First-principles data

Ti4MnIr, (110) film, about 8 Å thick, with Co for the outermost Ir by HSE -> density of states within about 0.2 eV of the Fermi energy 0.446 states/eV per atom
orthorhombic Sc4AsTe3 in Cmmm by r²SCAN -> density of states within about 0.2 eV of the Fermi energy 0.560 states/eV per atom